AuVS2 (R-3m) was studied in r²SCAN, where its net magnetization equals 0.0 μB/atom. Li$_2$FeF$_6$ (#136) was studied in r2SCAN+U, where its net magnetization equals 0.0 μB/atom. Y$_2$Fe$_2$Co$_{15}$ (#166) was studied in r²SCAN, where its net magnetization equals 1.6 μB/atom. Li3PuCl8 (R-3m) was studied in r2SCAN+rVV10, where its net magnetization equals 0.0 μB/atom.